Calculated properties

Cu4CoSn2S7 in C2 | HSE06 (remark: not the ground state) | unit-cell volume (Z = 2): 563.9 Å³
YSeF in P4/nmm | PBEsol | unit-cell volume: 103.0 Å³ | number of atoms in the cell: 6 | volume per atom: 17.17 Å³
V3Mn in Cmmm | PET-OMat-S (machine-learned potential) | unit-cell volume: 101.3 Å³ | number of atoms in the cell: 8
CsRbNiC2 in P-6m2 | MACE-MPA-0 (machine-learned potential) | unit-cell volume (5 atoms): 131.0 Å³